Simulation summary

At the r2SCAN level, a (010) slab of Nd-Ni-Sn compound Nd3Ni2Sn7 (space group Cmmm) (top layer NdSn, then 2 Sn) shows an E_vac − E_F of 3.75 eV.
At the r2SCAN level, the (10-14) surface of TiTaC2 (space group R-3m) shows an E_vac − E_F of 3.75 eV.